Calculated properties

When PtAl2Fe9 (P-3m1, trigonal) is calculated with MACE-MPA-0 (machine-learned potential), the conventional cell volume (12 atoms) is 147.7 Å³. We ran r2SCAN+U on PuCe3O4Cl4 (P4mm, tetragonal) and found that its cell volume (Z = 1) is 227.3 Å³. When rutile ZnF2 (P42/mnm) is calculated with PBEsol+D3, the volume of the unit cell (6 atoms) is 68.80 Å³ and the volume per atom is 11.47 Å³. When Al5Rh (P-62m, hexagonal) is calculated with HSE06, the unit cell volume (Z = 1) is 89.84 Å³. We ran SevenNet-0 (machine-learned potential) on TcCs2F6 (P-3m1, trigonal) and found that its volume of the conventional unit cell is 181.8 Å³ and its number of atoms in the cell is 9. When MgCdSeTe (R3m) is calculated with PET-MAD-S 1.6 (machine-learned potential), the volume of the unit cell (hexagonal axes) is 369.3 Å³, the number of formula units Z is 3 and the volume per atom is 30.78 Å³. We ran r2SCAN+rVV10 on NpPa3Cs4S12 (Im-3m, cubic) and found that its cell volume V (Z = 2) is 1159 Å³ and its volume per atom is 28.98 Å³. When KNaSi2 (C2/c) is calculated with r²SCAN, the unit cell volume is 921.3 Å³, the number of formula units Z is 8 and the volume per atom is 28.79 Å³.